| formula | space group | theory | result |
|---|---|---|---|
| La3Au3Zn8 | Immm | r2SCAN meta-GGA | unscreened intraband plasma energy 3.73 eV; minimum unscreened plasma energy over polarizations 2.93 eV; lowest bulk plasmon energy 12.32 eV; plasmonic quality factor −ε1/ε2 at 633 nm 0.34; absorptance averaged over the solar spectrum in the opaque limit 34 %; visible light transmittance of a 10 nm film 23 % |
| Hf2Ni3CuIn2 | P3m1 | r2SCAN meta-GGA | unscreened intraband plasma energy 3.71 eV; minimum unscreened plasma energy over polarizations 2.36 eV; lowest bulk plasmon energy 13.69 eV; absorptance averaged over the solar spectrum in the opaque limit 49 %; visible light transmittance of a 10 nm film 27 %; spectral width of the hyperbolic regime 0.00 eV |
| Mn₂PdS₄ | Fd-3m, #227 | r2SCAN meta-GGA | unscreened intraband plasma energy 2.66 eV; lowest bulk plasmon energy 20.66 eV; plasmonic quality factor −ε1/ε2 at 633 nm 0.05; absorptance averaged over the solar spectrum in the opaque limit 53 %; visible light transmittance of a 10 nm film 43 %; mean imaginary part of the interband dielectric function from 800 to 2500 nm 23 |
| La₂NiGa₃ | Fmmm, #69 | r2SCAN meta-GGA | unscreened intraband plasma energy 2.98 eV; minimum unscreened plasma energy over polarizations 2.61 eV; lowest bulk plasmon energy 12.81 eV; absorptance averaged over the solar spectrum in the opaque limit 44 %; visible light transmittance of a 10 nm film 34 %; spectral width of the hyperbolic regime 0.00 eV |
| La₂Ir₇ | R-3m, #166 | r2SCAN meta-GGA | unscreened intraband plasma energy 3.00 eV; minimum unscreened plasma energy over polarizations 2.58 eV; plasmonic quality factor −ε1/ε2 at 633 nm 0.21; absorptance averaged over the solar spectrum in the opaque limit 34 %; visible light transmittance of a 10 nm film 15 %; spectral width of the hyperbolic regime 0.00 eV |
| Y₂AgSi₂ | P4/mbm, #127 | r2SCAN meta-GGA | unscreened intraband plasma energy 3.60 eV; minimum unscreened plasma energy over polarizations 3.29 eV; lowest bulk plasmon energy 14.70 eV; absorptance averaged over the solar spectrum in the opaque limit 52 %; visible light transmittance of a 10 nm film 32 %; spectral width of the hyperbolic regime 0.00 eV |
| Tb9Sb5O5 | P4/n | r2SCAN meta-GGA | unscreened intraband plasma energy 2.30 eV; minimum unscreened plasma energy over polarizations 1.08 eV; lowest bulk plasmon energy 1.07 eV; optical transparency window width ΔE above the plasmon 0.00 eV; absorptance averaged over the solar spectrum in the opaque limit 66 %; visible light transmittance of a 10 nm film 45 % |
| MgIrIn₄ | I4/mcm, #140 | r2SCAN meta-GGA | unscreened intraband plasma energy 3.99 eV; minimum unscreened plasma energy over polarizations 3.73 eV; lowest bulk plasmon energy 12.42 eV; absorptance averaged over the solar spectrum in the opaque limit 42 %; visible light transmittance of a 10 nm film 23 %; spectral width of the hyperbolic regime 0.00 eV |
| Sr₂RhZn₂ | C2/m, #12 | r2SCAN meta-GGA | unscreened intraband plasma energy 2.93 eV; minimum unscreened plasma energy over polarizations 2.22 eV; lowest bulk plasmon energy 10.58 eV; plasmonic quality factor −ε1/ε2 at 633 nm 0.26; absorptance averaged over the solar spectrum in the opaque limit 41 %; visible light transmittance of a 10 nm film 32 % |
| MgPt₂Ag | I4/mmm, #139 | r2SCAN meta-GGA | unscreened intraband plasma energy 6.77 eV; minimum unscreened plasma energy over polarizations 5.91 eV; plasmonic quality factor −ε1/ε2 at 633 nm 0.56; absorptance averaged over the solar spectrum in the opaque limit 33 %; visible light transmittance of a 10 nm film 31 %; spectral width of the hyperbolic regime 0.00 eV |
| TaVB4 | P6/mmm | r2SCAN meta-GGA | unscreened intraband plasma energy 5.58 eV; minimum unscreened plasma energy over polarizations 5.44 eV; plasmonic quality factor −ε1/ε2 at 633 nm 0.98; absorptance averaged over the solar spectrum in the opaque limit 31 %; visible light transmittance of a 10 nm film 31 %; spectral width of the hyperbolic regime 0.00 eV |
| Sr₃InGaSn₂ | Imm2, #44 | r2SCAN meta-GGA | unscreened intraband plasma energy 2.42 eV; minimum unscreened plasma energy over polarizations 1.15 eV; lowest bulk plasmon energy 11.23 eV; onset of interband transitions 0.40 eV; absorptance averaged over the solar spectrum in the opaque limit 56 %; visible light transmittance of a 10 nm film 24 % |
| Ti₅Ge₂Sb₂ | Cmce, #64 | r2SCAN meta-GGA | unscreened intraband plasma energy 1.86 eV; minimum unscreened plasma energy over polarizations 1.59 eV; lowest bulk plasmon energy 18.49 eV; absorptance averaged over the solar spectrum in the opaque limit 49 %; visible light transmittance of a 10 nm film 31 %; spectral width of the hyperbolic regime 0.00 eV |
| Co₂PdP | Cmcm, #63 | r2SCAN meta-GGA | unscreened intraband plasma energy 3.82 eV; minimum unscreened plasma energy over polarizations 3.60 eV; lowest bulk plasmon energy 20.91 eV; plasmonic quality factor −ε1/ε2 at 633 nm 0.08; absorptance averaged over the solar spectrum in the opaque limit 43 %; visible light transmittance of a 10 nm film 24 % |
| Ti₃AlO | Pm-3m, #221 | r2SCAN meta-GGA | unscreened intraband plasma energy 3.38 eV; lowest bulk plasmon energy 8.66 eV; absorptance averaged over the solar spectrum in the opaque limit 45 %; visible light transmittance of a 10 nm film 17 %; mean imaginary part of the interband dielectric function from 800 to 2500 nm 29 |
| La2MgPd3Si4 | P-4m2 | r2SCAN meta-GGA | unscreened intraband plasma energy 4.44 eV; minimum unscreened plasma energy over polarizations 2.77 eV; lowest bulk plasmon energy 14.62 eV; plasmonic quality factor −ε1/ε2 at 633 nm 0.01; absorptance averaged over the solar spectrum in the opaque limit 45 %; visible light transmittance of a 10 nm film 33 % |
| Sr₃MgPt₈ | R3m, #160 | r2SCAN meta-GGA | unscreened intraband plasma energy 3.99 eV; minimum unscreened plasma energy over polarizations 3.92 eV; lowest bulk plasmon energy 22.81 eV; plasmonic quality factor −ε1/ε2 at 633 nm 0.35; absorptance averaged over the solar spectrum in the opaque limit 39 %; visible light transmittance of a 10 nm film 27 % |
| MnCoPdAl | F-43m | r2SCAN meta-GGA | unscreened intraband plasma energy 5.74 eV; lowest bulk plasmon energy 15.79 eV; absorptance averaged over the solar spectrum in the opaque limit 46 %; visible light transmittance of a 10 nm film 23 %; mean imaginary part of the interband dielectric function from 800 to 2500 nm 5.3 |
| Au4InAl | C2/m | r2SCAN meta-GGA | unscreened intraband plasma energy 7.52 eV; minimum unscreened plasma energy over polarizations 7.14 eV; plasmonic quality factor −ε1/ε2 at 633 nm 1.2; absorptance averaged over the solar spectrum in the opaque limit 25 %; visible light transmittance of a 10 nm film 30 %; spectral width of the hyperbolic regime 0.00 eV |
| SrCa2Al6 | P6/mmm | r2SCAN meta-GGA | unscreened intraband plasma energy 5.24 eV; minimum unscreened plasma energy over polarizations 4.25 eV; lowest bulk plasmon energy 12.69 eV; plasmonic quality factor −ε1/ε2 at 633 nm 0.23; absorptance averaged over the solar spectrum in the opaque limit 40 %; visible light transmittance of a 10 nm film 26 % |
| titanium diantimonide | C2/m, #12 | r2SCAN meta-GGA | unscreened intraband plasma energy 3.40 eV; minimum unscreened plasma energy over polarizations 2.68 eV; lowest bulk plasmon energy 16.63 eV; absorptance averaged over the solar spectrum in the opaque limit 47 %; visible light transmittance of a 10 nm film 20 %; spectral width of the hyperbolic regime 0.00 eV |
| Sc₄CPSe₂ | P2/m, #10 | r2SCAN meta-GGA | unscreened intraband plasma energy 3.43 eV; minimum unscreened plasma energy over polarizations 2.89 eV; lowest bulk plasmon energy 1.10 eV; optical transparency window width ΔE above the plasmon 0.08 eV; absorptance averaged over the solar spectrum in the opaque limit 64 %; visible light transmittance of a 10 nm film 38 % |
| NbCuSn | Pnma, #62 | r2SCAN meta-GGA | unscreened intraband plasma energy 2.02 eV; minimum unscreened plasma energy over polarizations 1.91 eV; lowest bulk plasmon energy 16.30 eV; absorptance averaged over the solar spectrum in the opaque limit 46 %; visible light transmittance of a 10 nm film 23 %; spectral width of the hyperbolic regime 0.00 eV |
| BaTa4O6 | P4/mmm | r2SCAN meta-GGA | unscreened intraband plasma energy 3.30 eV; minimum unscreened plasma energy over polarizations 2.76 eV; lowest bulk plasmon energy 11.08 eV; absorptance averaged over the solar spectrum in the opaque limit 63 %; visible light transmittance of a 10 nm film 39 %; spectral width of the hyperbolic regime 0.00 eV |
| LaNiAl | P2₁/c, #14 | r2SCAN meta-GGA | unscreened intraband plasma energy 2.21 eV; minimum unscreened plasma energy over polarizations 1.89 eV; lowest bulk plasmon energy 12.33 eV; absorptance averaged over the solar spectrum in the opaque limit 46 %; visible light transmittance of a 10 nm film 23 %; spectral width of the hyperbolic regime 0.00 eV |
| Zr₂ZnN | R-3m, #166 | r2SCAN meta-GGA | unscreened intraband plasma energy 3.92 eV; minimum unscreened plasma energy over polarizations 3.40 eV; lowest bulk plasmon energy 14.11 eV; absorptance averaged over the solar spectrum in the opaque limit 45 %; visible light transmittance of a 10 nm film 22 %; spectral width of the hyperbolic regime 0.00 eV |
| Eu₄AsSe₃ | I4/mmm, #139 | r2SCAN+rVV10 | unscreened intraband plasma energy 1.42 eV; minimum unscreened plasma energy over polarizations 1.23 eV; lowest bulk plasmon energy 11.86 eV; absorptance averaged over the solar spectrum in the opaque limit 77 %; visible light transmittance of a 10 nm film 69 %; spectral width of the hyperbolic regime 0.00 eV |
| BaHg2 | P6/mmm | r2SCAN meta-GGA | unscreened intraband plasma energy 4.15 eV; minimum unscreened plasma energy over polarizations 4.01 eV; lowest bulk plasmon energy 6.44 eV; plasmonic quality factor −ε1/ε2 at 633 nm 0.61; absorptance averaged over the solar spectrum in the opaque limit 40 %; visible light transmittance of a 10 nm film 43 % |
| Ga₂Al | C2/m, #12 | r2SCAN meta-GGA | unscreened intraband plasma energy 10.77 eV; lowest bulk plasmon energy 14.43 eV; plasmonic quality factor −ε1/ε2 at 633 nm 1.4; absorptance averaged over the solar spectrum in the opaque limit 13 %; visible light transmittance of a 10 nm film 7 %; spectral width of the hyperbolic regime 0.00 eV |
| Sr₂Ir₃PdSi₄ | P-4m2, #115 | r2SCAN meta-GGA | unscreened intraband plasma energy 3.89 eV; minimum unscreened plasma energy over polarizations 1.94 eV; lowest bulk plasmon energy 16.92 eV; plasmonic quality factor −ε1/ε2 at 633 nm 0.96; absorptance averaged over the solar spectrum in the opaque limit 35 %; visible light transmittance of a 10 nm film 40 % |
| MgAu₆Zn₂ | P-3m1, #164 | r2SCAN meta-GGA | unscreened intraband plasma energy 8.02 eV; minimum unscreened plasma energy over polarizations 7.54 eV; plasmonic quality factor −ε1/ε2 at 633 nm 2.6; absorptance averaged over the solar spectrum in the opaque limit 17 %; visible light transmittance of a 10 nm film 40 %; spectral width of the hyperbolic regime 0.00 eV |
| PdAu₅In₂ | Pbam, #55 | r2SCAN meta-GGA | unscreened intraband plasma energy 6.86 eV; plasmonic quality factor −ε1/ε2 at 633 nm 0.59; absorptance averaged over the solar spectrum in the opaque limit 28 %; visible light transmittance of a 10 nm film 32 %; spectral width of the hyperbolic regime 0.00 eV; mean imaginary part of the interband dielectric function from 800 to 2500 nm 17 |